When Tl2GeS4 (P-1) is calculated with r2SCAN+rVV10, the magnetic moment is 0.00 μB/formula unit. When Cr4AgZnSe8 (F-43m, no. 216) is calculated with DFT (LDA), the net magnetic moment is 11.02 μB per formula unit. When Ra2P2PoS5 (P-1) is calculated with r2SCAN+D4, the magnetic moment is 0.00 μB/formula unit. When Ni5Pd12Pt (C2/m, no. 12) is calculated with DFT-r2SCAN, the net moment per formula unit is 9.15 μB. We ran r2SCAN+rVV10 on mercury(II) bromide iodide (Cmc21, no. 36) and found that its net moment is 0.00 μB/formula unit. We ran rVV10 on Co4AlIn2Ge (Pmmm, no. 47) (remark: another spin order may be lower) and found that its total spin moment is 1.94 μB/formula unit. When cubic perovskite cesium cadmium bromide is calculated with HSEsol, the total spin moment is 0.00 μB per formula unit. When Li3Ni2RuO6 (C2/m, no. 12) is calculated with r2SCAN+U, the total spin moment is 0.00 μB/formula unit.